## Zr4CN3 (space group Pm-3m, #221)
r2SCAN meta-GGA results
total magnetic moment per formula unit: 0.00 μB

## ScCr2Te4 (space group C2/m)
HSE06 hybrid DFT results
total magnetic moment per formula unit: 7.0 μB